First-principles data

Crystal, Symmetry, Functional, Unit-cell volume [Å³], Number of formula units Z
Ba₂CuSe₃, P-6, PET-OMat-S (machine-learned potential), 242.9, 1